First-principles data

CsRbGeCl4 (I4mm); r2SCAN+rVV10; ⟨q_Bader⟩(Cs) 0.87 e; ⟨q_Bader⟩(Rb) 0.88 e; ⟨q_Bader⟩(Ge) 1.17 e; ⟨q_Bader⟩(Cl) -0.73 e
Ni12ZnB5 (Immm); r²SCAN; ⟨q_Bader⟩(Ni) 0.06 e; ⟨q_Bader⟩(Zn) 0.19 e; ⟨q_Bader⟩(B) -0.18 e
MgIrCuIn (F-43m); r²SCAN; ⟨q_Bader⟩(Mg) 1.61 e; ⟨q_Bader⟩(Ir) -1.83 e; ⟨q_Bader⟩(Cu) -0.25 e; ⟨q_Bader⟩(In) 0.47 e
Sr2Ir3O9 (I23); r²SCAN; ⟨q_Bader⟩(Sr) 1.68 e; ⟨q_Bader⟩(Ir) 1.91 e; ⟨q_Bader⟩(O) -1.01 e
NiMg30BiO32 (Pmmm); r2SCAN+U; ⟨q_Bader⟩(Bi) 1.83 e; ⟨q_Bader⟩(Mg) 1.74 e; ⟨q_Bader⟩(Ni) 0.64 e; ⟨q_Bader⟩(O) -1.71 e
K2BaCd2O4 (C2/m); r²SCAN; ⟨q_Bader⟩(K) 0.82 e; ⟨q_Bader⟩(Ba) 1.51 e; ⟨q_Bader⟩(Cd) 1.04 e; ⟨q_Bader⟩(O) -1.31 e
AlScY2 (Imm2); r²SCAN; ⟨q_Bader⟩(Al) -2.19 e
InPbSe2Br (P2_1/m); r2SCAN+rVV10; ⟨q_Bader⟩(Pb) 0.97 e; ⟨q_Bader⟩(In) 1.23 e; ⟨q_Bader⟩(Se) -0.81 e; ⟨q_Bader⟩(Br) -0.59 e